DFT results

Co-Ni-Cu compound CoNi₄Cu₃ in Cmm2 by PBEsol => cell volume V (Z = 2) 171.4 Å³
Mn₂O(CN₂) in C2 by r²SCAN => cell volume V (Z = 2) 135.0 Å³, volume per atom 11.25 Å³